Simulation summary

ordered Si0.25Ge0.75O2 [P-4] / r²SCAN / calculated band gap: 4.9 eV
AgRuRh2Co2 [Pmm2], 1 + 1 superlattice / r²SCAN / calculated band gap: 0.0 eV